First-principles data

| compound | space group | measured | theory | remark | Pugh's ductility index (B/G) | P-wave velocity VP [km/s] | shear wave velocity [km/s] | average sound speed v_avg [km/s] | Debye temp. [K] | lower limit of lattice thermal conductivity [W m-1 K-1] |
|---|---|---|---|---|---|---|---|---|---|---|
| Gd2TiO5 | P21/c | - | r2SCAN | - | 3.06 | 5.05 | 2.41 | 2.71 | 332 | 0.93 |
| Ta3PdAu | No. 107 | - | r2SCAN | metallic, and in good metals electrons carry most of the heat | 2.78 | 4.37 | 2.15 | 2.42 | 279 | 0.73 |
| Ba2RhPdSn4 | No. 38 | - | r2SCAN | metallic, and in good metals electrons carry most of the heat | 2.52 | 3.43 | 1.75 | 1.96 | 194 | 0.42 |
| Zr2CoPdZn | No. 11 | - | r2SCAN | metallic, and in good metals electrons carry most of the heat | 3.70 | 4.63 | 2.07 | 2.33 | 270 | 0.74 |
| P-copper tungsten sulfide | - | - | r²SCAN+rVV10 | - | 1.55 | 3.37 | 1.99 | 2.20 | 236 | 0.53 |
| NbAu2Zn | No. 123 | - | r2SCAN | metallic, and in good metals electrons carry most of the heat | 3.29 | 4.03 | 1.87 | 2.11 | 247 | 0.67 |
| arsenic | No. 221 | As (phase not stated): Debye temperature = 282 K (calorimetric, near 0 K, from T^3 law) | r2SCAN | metallic, and in good metals electrons carry most of the heat | 1.68 | 4.96 | 2.86 | 3.17 | 349 | 0.81 |
| ZrCo2B2 | I4/mmm | - | r2SCAN | metallic, and in good metals electrons carry most of the heat | 1.42 | 7.93 | 4.78 | 5.29 | 725 | 2.1 |
| La2MgSnO6 | No. 14 | - | r2SCAN | - | 1.90 | 6.17 | 3.43 | 3.82 | 484 | 1.3 |
| WPt3 | No. 59 | - | r2SCAN | metallic, and in good metals electrons carry most of the heat | 2.73 | 4.66 | 2.31 | 2.59 | 312 | 0.84 |
| La2PdPtGe4 | No. 38 | - | r2SCAN | metallic, and in good metals electrons carry most of the heat | 2.22 | 4.36 | 2.31 | 2.58 | 278 | 0.65 |
| La2NiGeN | No. 11 | - | r2SCAN | metallic, and in good metals electrons carry most of the heat | 2.47 | 4.50 | 2.31 | 2.58 | 279 | 0.67 |
| Y2Ni3CuP4 | No. 115 | - | r2SCAN | metallic, and in good metals electrons carry most of the heat | 2.29 | 6.06 | 3.19 | 3.56 | 435 | 1.2 |
| Rh2GeSb | No. 31 | - | r2SCAN | metallic, and in good metals electrons carry most of the heat | 2.10 | 5.19 | 2.80 | 3.13 | 363 | 0.91 |
| Sc2ZrCoCu2Al3 | No. 38 | - | r2SCAN | metallic, and in good metals electrons carry most of the heat | 2.18 | 6.03 | 3.22 | 3.60 | 422 | 1.1 |
| Ru2TiGa | P4/mmm | - | r2SCAN | metallic, and in good metals electrons carry most of the heat | 2.25 | 6.19 | 3.27 | 3.65 | 453 | 1.2 |
| umangite (Cu3Se2) | - | - | r2SCAN | metallic, and in good metals electrons carry most of the heat | 3.34 | 4.17 | 1.93 | 2.17 | 250 | 0.67 |
| ZnGa4Al4 | No. 139 | - | r2SCAN | metallic, and in good metals electrons carry most of the heat | 5.08 | 4.29 | 1.69 | 1.92 | 225 | 0.66 |
| Ca2HfZrAs4 | No. 10 | - | r2SCAN | metallic, and in good metals electrons carry most of the heat | 1.46 | 5.02 | 3.00 | 3.32 | 348 | 0.76 |
| C2H7AgN6O | No. 14 | - | r²SCAN+rVV10 | - | 2.44 | 4.01 | 2.07 | 2.31 | 333 | 1.1 |
| Sc4Ru2RhSn | No. 166 | - | r2SCAN | metallic, and in good metals electrons carry most of the heat | 2.57 | 5.33 | 2.70 | 3.03 | 346 | 0.88 |
| VPtGa | P21/m | - | r2SCAN | metallic, and in good metals electrons carry most of the heat | 3.44 | 4.32 | 1.98 | 2.23 | 271 | 0.77 |
| La4Al6O15 | C2/c | - | r2SCAN | - | 2.66 | 5.26 | 2.64 | 2.96 | 369 | 1.0 |
| Ba2Ca2P2O | No. 139 | - | r²SCAN+rVV10 | - | 1.53 | 5.03 | 2.97 | 3.29 | 334 | 0.71 |